compound & symmetry & method & result \\
\hline
ZnGaNO & Pca21 & DFT (r2SCAN) & unit-cell volume 186.8 Å³; number of atoms in the cell 16 \\
SrNi5Sb3 & Cmcm & DFT (r2SCAN) & volume of the conventional unit cell (36 atoms) 639.4 Å³ \\
SnSi3C2Ge2 & No. 25 & DFT-PBE & conventional cell volume 137.4 Å³; number of formula units Z 1 \\
ZrMn2Ga5 & No. 139 & DFT (r2SCAN) & volume of the unit cell 247.5 Å³; number of atoms in the cell 16 \\
RuMo2SiN2 & No. 99 & DFT (r2SCAN) & unit-cell volume 68.59 Å³; number of atoms in the cell 6 \\
MoAlC & No. 129 & TM & volume of the conventional unit cell 74.77 Å³; number of atoms in the cell 6 \\
Li2PbSrH6 & No. 123 & PET-OMat-S (machine-learned potential) & conventional cell volume (10 atoms) 108.7 Å³ \\
chalcopyrite LiInSe2 & - & hybrid DFT (HSE06) & unit cell volume 420.6 Å³; number of atoms in the cell 16 \\